{"compound": "14H-SiC", "space_group": "P3m1", "system": "(10-11) surface, ending in SiC (out of Si3C3) over Si, C (out of SiC), Si (out of SiC), C, Si2C2 (out of Si3C3), Si, SiC, C, Si, C, SiC2 (out of Si2C2) and Si3C3, from the bulk band edges", "method": "r²SCAN", "surface electron affinity [eV]": 3.51, "expt.": "SiC (4H, P63mc): surface electron affinity 3.8 eV (approximate value)"}
{"compound": "Sc4C3", "space_group": "I-43d", "system": "at 600 K", "method": "r²SCAN", "lattice thermal conductivity [W/(m K)]": 5.3, "isotopically pure lattice thermal conductivity [W/(m K)]": 5.4, "lattice thermal conductivity in 100 nm grains [W/(m K)]": 4.6, "lattice thermal diffusivity [mm²/s]": 1.8, "isochoric heat capacity [MJ/(m³ K)]": 2.91, "heat capacity weighted anharmonic linewidth percent of frequency": 2.4}
{"compound": "Cs3Bi2Br9", "space_group": "P-3m1", "system": "holes", "method": "HSE06+SOC", "highest power factor over relaxation time (300 K) [×10¹⁰ W/(m K² s)]": 9.4, "highest power factor over relaxation time (600 K) [×10¹⁰ W/(m K² s)]": 16, "highest power factor over relaxation time (900 K) [×10¹⁰ W/(m K² s)]": 17}
{"compound": "amorphous Ge5Se50Te45", "method": "r²SCAN+rVV10", "remark": "a learned potential made the glass; its conductivities tend to be high", "Cahill-Pohl minimum thermal conductivity at 300 K [W/(m K)]": 0.23, "Cahill-Pohl minimum thermal conductivity at high temperature [W/(m K)]": 0.23, "longitudinal speed of sound [km/s]": 2.06, "transverse speed of sound [km/s]": 1.11}